{"compound": "Ni4O2(OH)3F", "space_group": "No. 10", "method": "r²SCAN+U", "unit cell volume (Z = 4) [Å³]": 442.0}
{"compound": "AgCuCr2Se4", "space_group": "Cm", "method": "DFT-LDA", "unit cell volume (Z = 2) [Å³]": 300.0}
{"compound": "CaPdF4", "space_group": "I4/mcm", "method": "r²SCAN+rVV10", "volume of the unit cell [Å³]": 317.0, "number of atoms in the cell": 24, "volume per atom [Å³]": 13.21}
{"compound": "Cs2HgSiSe4", "space_group": "No. 82", "method": "GGA-PBEsol", "unit cell volume (16 atoms) [Å³]": 523.2, "volume per atom [Å³]": 32.70}
{"compound": "manganese germanium diphosphide chalcopyrite", "method": "rVV10", "unit cell volume (Z = 4) [Å³]": 329.3, "volume per atom [Å³]": 20.58}
{"compound": "beta-magnesium chloride", "space_group": "No. 164", "method": "PBE+D3(BJ)", "unit cell volume [Å³]": 66.37, "number of formula units Z": 1}
{"compound": "Y3Cu2Ga9", "space_group": "No. 71", "method": "r²SCAN", "unit cell volume [Å³]": 498.7, "number of atoms in the cell": 28}
{"compound": "Ba(IO3)2·H2O", "space_group": "No. 15", "method": "r²SCAN", "unit cell volume (Z = 4) [Å³]": 719.5}
{"compound": "C24H12F6", "space_group": "P-1", "method": "rVV10", "cell volume V (Z = 2) [Å³]": 853.7, "volume per atom [Å³]": 10.16}
{"compound": "Ti2CoGa", "space_group": "No. 216", "method": "SevenNet-l3i5 (machine-learned potential)", "unit-cell volume (16 atoms) [Å³]": 227.0}
{"compound": "Sr3Al2Ge2", "space_group": "No. 71", "method": "r²SCAN", "unit-cell volume [Å³]": 396.7, "number of atoms in the cell": 14}
{"compound": "HfTi5N4", "space_group": "No. 12", "method": "r²SCAN", "unit cell volume [Å³]": 235.8, "number of atoms in the cell": 20}
{"compound": "ErWB4", "space_group": "No. 55", "method": "r²SCAN", "unit-cell volume [Å³]": 250.1, "number of atoms in the cell": 24}
{"compound": "cesium tetrachloroaurate", "space_group": "No. 15", "method": "r²SCAN+rVV10", "volume of the unit cell [Å³]": 722.4, "number of formula units Z": 4}
{"compound": "ZnTe", "space_group": "P42/mnm", "method": "PET-MAD-S 1.6+D3(BJ) (machine-learned potential)", "unit cell volume (Z = 4) [Å³]": 235.1}
{"compound": "Ga4P3F3", "space_group": "Cm", "method": "SevenNet-0 (machine-learned potential)", "volume of the unit cell [Å³]": 357.4, "number of atoms in the cell": 20, "volume per atom [Å³]": 17.87}
{"compound": "Fe3RuS8", "space_group": "No. 10", "method": "r²SCAN+rVV10", "conventional cell volume [Å³]": 166.4, "number of atoms in the cell": 12}
{"compound": "Co2Ag", "space_group": "I4/mmm", "method": "EAM (force field)", "unit cell volume (Z = 2) [Å³]": 79.97}
{"compound": "CdGa4Sb4Te", "space_group": "R3m", "method": "SOGGA", "unit cell volume (hexagonal axes, Z = 3) [Å³]": 876.8}
{"compound": "B6N5As", "space_group": "No. 187", "method": "r²SCAN+D3(BJ)", "conventional cell volume (Z = 1) [Å³]": 127.8}
{"compound": "CsTmS2", "space_group": "No. 166", "method": "SevenNet-l3i5 (machine-learned potential)", "cell volume V (hexagonal axes, Z = 3) [Å³]": 343.8}
{"compound": "Ga3AlN2Sb2", "space_group": "No. 35", "method": "GGA-PBEsol", "conventional cell volume [Å³]": 294.8, "number of formula units Z": 2}
{"compound": "MgSnAs2", "space_group": "No. 33", "method": "r²SCAN+rVV10", "unit cell volume (Z = 4) [Å³]": 438.1}
{"compound": "Li3AlGa2O6", "space_group": "No. 12", "method": "CAM-B3LYP", "unit-cell volume [Å³]": 203.8, "number of formula units Z": 2}